DFT results

With DD-RSH-CAM, we obtain for a Nb atom occupying a W lattice site (Nb(W)) in Sr3WO6 [R-3, #148] (3b site (0, 0, 0.5)) (remark: further charges may be stable) a transition level (-1/+1) above E_v of 2.33 eV and a transition level (-1/+1) below E_c of 4.03 eV. Calculations on the S vacancy (V(S)) in Ag2CdSnSe3S [Cm, #8] with r²SCAN+rVV10 with HSE06 band edges (remark: further charges may be stable) yield a transition level (0/+2) above E_v of 0.12 eV and a transition level (0/+2) below E_c of 0.70 eV. Calculations on the Sb vacancy (V(Sb)) in RhSbSe [P213, #198] with r²SCAN with HSE06 band edges yield a donor level (0/+1) above E_v of 0.63 eV, a donor level (0/+1) below E_c of 0.56 eV, an acceptor level (-1/0) above E_v of 0.85 eV, an acceptor level (-1/0) below E_c of 0.34 eV, a double acceptor level (-2/-1) above E_v of 0.94 eV and a double acceptor level (-2/-1) below E_c of 0.26 eV. Calculations on interstitial N in ScGa7N8 [Cm] with HSE06 hybrid DFT yield a double donor level (+1/+2) above E_v of 1.17 eV, a double donor level (+1/+2) below E_c of 2.21 eV, a donor level (0/+1) above E_v of 1.63 eV, a donor level (0/+1) below E_c of 1.75 eV, an acceptor level (-1/0) above E_v of 2.65 eV and an acceptor level (-1/0) below E_c of 0.73 eV. With DD-RSH-CAM, we obtain for Hf on Zn's site in ZnTe [F-43m] a double acceptor level (-2/-1) above E_v of 2.73 eV and a double acceptor level (-2/-1) below E_c of 0.07 eV. Calculations on Al on Mg's site in MgBeSn2As4 [I-4] with HSE06 hybrid DFT yield a donor level (0/+1) above E_v of 1.26 eV and a donor level (0/+1) below E_c of 0.01 eV. With DD-RSH-CAM, we obtain for the Se vacancy (V(Se)) in chalcopyrite CuAlSe2 a transition level (0/+2) above E_v of 0.94 eV, a transition level (0/+2) below E_c of 2.10 eV, an acceptor level (-1/0) above E_v of 1.99 eV, an acceptor level (-1/0) below E_c of 1.05 eV, a double acceptor level (-2/-1) above E_v of 2.72 eV and a double acceptor level (-2/-1) below E_c of 0.32 eV. Calculations on a Zr atom occupying a La lattice site (Zr(La)) in La2SiO4Se [Pbcm, #57] (crystallographic site 4d, (x, y, z) = (0.38, 0.54, 0.25)) with HSE06 hybrid DFT yield a donor level (0/+1) above E_v of 1.97 eV, a donor level (0/+1) below E_c of 1.78 eV, an acceptor level (-1/0) above E_v of 2.83 eV, an acceptor level (-1/0) below E_c of 0.92 eV, a double acceptor level (-2/-1) above E_v of 3.25 eV and a double acceptor level (-2/-1) below E_c of 0.51 eV. With DD-RSH-CAM, we obtain for an interstitial H atom (H(i)) in cubic ZrOS a transition level (-1/+1) above E_v of 3.10 eV and a transition level (-1/+1) below E_c of 0.74 eV. With r²SCAN+rVV10 with HSE06 band edges, we obtain for a Eu atom occupying a Li lattice site (Eu(Li)) in Li3TlTiS4 [P-43m, #215] a double donor level (+1/+2) above E_v of 0.46 eV, a double donor level (+1/+2) below E_c of 3.15 eV, a donor level (0/+1) above E_v of 2.61 eV, a donor level (0/+1) below E_c of 1.00 eV, an acceptor level (-1/0) above E_v of 3.21 eV and an acceptor level (-1/0) below E_c of 0.39 eV. Calculations on Sb on Sn's site in Heusler Ru2TiSn [Fm-3m] with DD-RSH-CAM (remark: further charges may be stable) yield a donor level (0/+1) above E_v of 0.42 eV and a donor level (0/+1) below E_c of 0.00 eV. With HSE06 hybrid DFT, we obtain for a Gd atom occupying a Hg lattice site (Gd(Hg)) in Mg3HgO4 [Cmmm, #65] (remark: 4f levels left out) a donor level (0/+1) above E_v of 2.15 eV and a donor level (0/+1) below E_c of 0.00 eV.